{"formula": "SrGeTeO₆", "sg": "P312", "case": "Ge and Te on each other's sites, charge: 0", "xc": "r2SCAN", "energy to exchange two nearby atoms [eV]": 1.28}
{"formula": "intermetallic Rh₂Sn", "sg": "Pnma", "case": "Rh and Sn on each other's sites, charge: 0", "xc": "r2SCAN", "energy to exchange two nearby atoms [eV]": 2.13}
{"formula": "Cd3BeTe4", "sg": "I-42m", "case": "Be and Cd on each other's sites, charge: 0", "xc": "r2SCAN+rVV10", "energy to exchange two nearby atoms [eV]": 0.22}
{"formula": "strontium magnesium nickel fluoride SrMgNiF₆", "sg": "P-31c", "case": "Mg and Ni on each other's sites, charge: 0", "xc": "r2SCAN+U", "energy to exchange two nearby atoms [eV]": 0.00}
{"formula": "6H-Ba₃NiRu₂O₉", "case": "Ni and Ru on each other's sites, charge: 0", "xc": "r2SCAN+U", "energy to exchange two nearby atoms [eV]": 1.76}
{"formula": "Si₇C", "sg": "P-43m", "case": "C and Si on each other's sites, charge: 0", "xc": "r2SCAN", "energy to exchange two nearby atoms [eV]": -1.13}
{"formula": "niobium osmium boride Nb₂OsB₂", "sg": "P4/mnc", "case": "Nb and Os on each other's sites, charge: 0", "xc": "r2SCAN", "energy to exchange two nearby atoms [eV]": 2.07}
{"formula": "titanium germanide Ti₂Ge", "sg": "Pnma", "case": "Ge and Ti on each other's sites, charge: 0", "xc": "r2SCAN", "energy to exchange two nearby atoms [eV]": 2.54}